First-principles data

compound	functional	VBO (film relative to the substrate) [eV]	CBO (film relative to the substrate) [eV]
rhombohedral NaYS2(0001)/triclinic In4Sn3O12(001)	r2SCAN+rVV10 with HSE06 band edges	1.83	2.23
rhombohedral InF3(0001)/rhombohedral IrF3(0001)	r2SCAN+rVV10 with HSE06 band edges	-4.20	-0.992